First-principles data

When TiN (Fm-3m) is measured, the resistivity is 25 μΩ cm (face-centred cubic, 298 K). With DFT-PBEsol, we obtain for titanium nitride (TiN) a bulk resistivity at room temperature of 13.9 μΩ-cm. In experiments on unstrained Ta (bcc, Im-3m), the resistivity is 12.5 μΩ cm (293 K). Calculations on body-centered cubic tantalum ((001) in-plane biaxial strain of -1%) with DFT-r2SCAN yield a bulk resistivity at room temperature of 14.1 μΩ-cm. Calculations on L12 scandium trialuminide with DFT-r2SCAN yield a bulk resistivity at room temperature of 6.3 μΩ-cm. Calculations on ordered Ta$_{0.5}$Nb$_{0.5}$Ag (P4/mmm) with DFT-PBEsol yield a bulk resistivity at room temperature of 16.4 μΩ-cm. Calculations on AlB2-type LuB2 (P6/mmm) with DFT-r2SCAN yield a bulk resistivity at room temperature of 10.2 μΩ-cm. Calculations on BaNiSi$_3$ (I4mm) with DFT-r2SCAN yield a bulk resistivity at room temperature of 26.6 μΩ-cm. With DFT-PBEsol, we obtain for CHfN$_2$Ti$_2$ (P$\bar{3}$m1) a bulk resistivity at room temperature of 16.3 μΩ-cm. With DFT-r2SCAN, we obtain for B2 AuLu a bulk resistivity at room temperature of 18.0 μΩ-cm. In the lab, unstrained Pt (Fm-3m) shows a resistivity of 10.6 μΩ cm (wire). With DFT-r2SCAN, we obtain for platinum (Pt) ((001) in-plane biaxial strain of -1.5%) a bulk resistivity at room temperature of 9.7 μΩ-cm. With DFT-r2SCAN, we obtain for CaZn$_2$ (Imma) a bulk resistivity at room temperature of 21.1 μΩ-cm. Experiment gives AuZn (Pm-3m) at ambient pressure a resistivity of 7.9 μΩ cm (298 K). Calculations on B2 AuZn (at 10 GPa) with DFT-PBEsol yield a bulk resistivity at room temperature of 6.3 μΩ-cm. With DFT-r2SCAN, we obtain for Ge$_2$IrLa (Cmcm) a bulk resistivity at room temperature of 32.8 μΩ-cm.